DFT results

## dicesium trisulfide (space group Cmc21), at 300 K
r2SCAN+rVV10 results
median phonon mean free path for heat conduction: 12 nm
median vg of heat-carrying phonons: 1.4 km/s
κ-weighted median phonon relaxation time: 8.2 ps

## InAl2F9 (space group P321), at 600 K
r²SCAN results
median phonon mean free path for heat conduction: 4.2 nm
median vg of heat-carrying phonons: 2.6 km/s
κ-weighted median phonon relaxation time: 1.5 ps

## Aurivillius-phase strontium bismuth tantalate (space group Cmc21), at 300 K
r²SCAN results
median phonon mean free path for heat conduction: 1.6 nm
median vg of heat-carrying phonons: 1.9 km/s
κ-weighted median phonon relaxation time: 1.1 ps

## Mg3VO4 (space group P2/c), at 300 K
r2SCAN+U results
median phonon mean free path for heat conduction: 44 nm
median vg of heat-carrying phonons: 5.1 km/s
κ-weighted median phonon relaxation time: 8.4 ps